{"formula": "HfIrBe4", "sg": "F-43m", "xc": "r2SCAN", "cell volume V [Å³]": 260.2, "number of atoms in the cell": 24}
{"formula": "Cs1 N2 V1", "sg": "Fd-3m, #227", "xc": "r2SCAN", "cell volume V [Å³]": 575.7, "number of atoms in the cell": 32}
{"formula": "In3BN2P2", "sg": "P-4m2", "xc": "r2SCAN", "unit cell volume [Å³]": 134.2, "number of atoms in the cell": 8}
{"formula": "Ta3N2", "sg": "P63/mcm", "xc": "r2SCAN", "unit cell volume (Z = 2) [Å³]": 125.5}
{"formula": "Cs3 F3 O3 Te1", "sg": "R3, #146", "xc": "LDA", "cell volume V (hexagonal axes, Z = 3) [Å³]": 599.2}
{"formula": "Al1 Ga2 N1 Sb2", "sg": "P3m1, #156", "xc": "LAK", "unit cell volume (Z = 1) [Å³]": 146.5}
{"formula": "wurtzite aluminum nitride", "sg": "P63mc, #186", "xc": "r²SCAN0", "volume of the unit cell [Å³]": 40.96, "number of atoms in the cell": 4}
{"formula": "CuAu-ordered InGaSb2", "sg": "P-4m2", "xc": "LAK", "cell volume [Å³]": 136.6, "number of atoms in the cell": 4, "volume per atom [Å³]": 34.14}
{"formula": "rutile tungsten dioxide", "sg": "P42/mnm, #136", "xc": "r2SCAN", "unit cell volume (6 atoms) [Å³]": 66.60}
{"formula": "ZnSiP2", "sg": "Pna21", "xc": "HSE06", "conventional cell volume (16 atoms) [Å³]": 304.9, "volume per atom [Å³]": 19.06}
{"formula": "As1 S3 Tl1", "sg": "Immm, #71", "xc": "r²SCAN+rVV10", "unit cell volume [Å³]": 506.6, "number of formula units Z": 4, "volume per atom [Å³]": 25.33}
{"formula": "BaTa2O6 (barium metatantalate)", "sg": "P4/mmm, #123", "xc": "r2SCAN", "volume of the conventional unit cell (Z = 1) [Å³]": 127.2}
{"formula": "MgPt6Pd", "sg": "Fm-3m", "xc": "r2SCAN", "unit cell volume [Å³]": 484.8, "number of formula units Z": 4}
{"formula": "In1 Li1", "sg": "Pm-3m, #221", "xc": "PET-OMat-S (machine-learned potential)", "conventional cell volume (2 atoms) [Å³]": 39.52, "volume per atom [Å³]": 19.76}
{"formula": "Ag1 Hg1 Ti2", "sg": "P4/nmm, #129", "xc": "r2SCAN", "unit cell volume (Z = 2) [Å³]": 145.0}
{"formula": "Au2RuBr6", "sg": "R-3", "xc": "LDA", "cell volume V (hexagonal axes, 27 atoms) [Å³]": 638.1}
{"formula": "Ge1 O12 Sn1 Ti4", "sg": "C2, #5", "xc": "SevenNet-0 (machine-learned potential)", "unit cell volume [Å³]": 681.5, "number of formula units Z": 2}
{"formula": "C10H6Cl2N4", "sg": "P-1, #2", "xc": "rVV10", "unit cell volume (Z = 2) [Å³]": 501.6}
{"formula": "N3 O1 Ti5", "sg": "R-3m, #166", "xc": "r2SCAN", "unit cell volume (hexagonal axes, Z = 12) [Å³]": 1130}
{"formula": "double perovskite Ba2MgTeO6", "xc": "MACE-MPA-0+D3(BJ) (machine-learned potential)", "unit cell volume (Z = 4) [Å³]": 547.2}
{"formula": "Ag1 Bi24 Sb7 Se48", "sg": "Cm, #8", "xc": "r²SCAN+rVV10", "unit cell volume [Å³]": 4666, "number of formula units Z": 2}
{"formula": "Ni2 Si1 Ta1", "sg": "P63/mmc, #194", "xc": "PBEsol", "unit cell volume [Å³]": 100.9, "number of formula units Z": 2}
{"formula": "ordered Cd0.5Hg0.5WO4", "sg": "P2, #3", "xc": "PBE", "conventional cell volume (12 atoms) [Å³]": 160.6}
{"formula": "B6 Pt3 Ti8", "sg": "Cmmm, #65", "xc": "r2SCAN", "unit cell volume (Z = 2) [Å³]": 408.7, "volume per atom [Å³]": 12.02}